Computed values

crystal & space group & case & functional & remark & cleavage energy [J/m²] \\
\hline
rhombohedral bismuth triselenide & R-3m & 2D sheet, 3 layers & r2SCAN+D3(BJ) & - & 0.32 \\
SnBeS2 & Cm & 2D sheet, 3 layers & PET-OMAD-S+D3(BJ) (machine-learned potential) & - & 0.71 \\
ordered GaSe0.5S0.5 & P-3m1 & 2D sheet, 2 layers & PBEsol+D3(BJ) & - & 0.50 \\
InAl2P3 & P3m1 & sheet, 1 layer & rVV10 & - & 0.91 \\
SnMoS4 & Pmmn & 2D sheet, 2 layers & PBE+D3(BJ) & - & 0.47 \\
ordered GeSe0.5Te0.5 & Pmc21 & 2D sheet, 2 layers & r2SCAN+rVV10 & doubtful: the cells may differ in a second way, such as a distortion that only some of them made, so their differences needn't come from the stated change & 0.52 \\
ordered InSe0.5S0.5 & R3m & 2D sheet, 4 layers & PET-OMAD-S+D3(BJ) (machine-learned potential) & - & 0.50 \\
Zr3S4Se2 & C2/m & 2D sheet, 1 layer & PBE+D3(BJ) & - & 0.41 \\
AlCl3 & C2/m & sheet, 3 layers & PBE+D3(BJ) & - & 0.19 \\
ordered MoS1.5Se0.5 & Pm & 2D sheet, 1 layer & SevenNet-l3i5+D3(BJ) (machine-learned potential) & - & 0.53 \\
ordered InTe0.5Se0.5 & Cm & 2D sheet, 1 layer & PBE+D3(BJ) & - & 0.30 \\
ordered Hf0.75Ti0.25S2 & P-3m1 & 2D sheet, 1 layer & PBE+D3(BJ) & doubtful & 0.44 \\